PET-OMAD-S+D3(BJ) (machine-learned potential) run on Al3AsSb2 (space group I-4m2) finished: elastic constant C44 = 40.08 GPa, Poisson's ratio (Hill average) = 0.285, Vickers hardness (empirical estimate) = 4.567 GPa, longitudinal speed of sound in a polycrystal = 4.873 km/s, transverse speed of sound in a polycrystal = 2.672 km/s, elastic Debye temperature = 299.0 K
PET-OMat-S (machine-learned potential) run on In2Al5P3Bi4 (space group R3m) finished: elastic constant C44 = 20.45 GPa, Poisson's ratio (Hill average) = 0.293, longitudinal speed of sound in a polycrystal = 3.779 km/s, transverse speed of sound in a polycrystal = 2.044 km/s, elastic Debye temperature = 220.4 K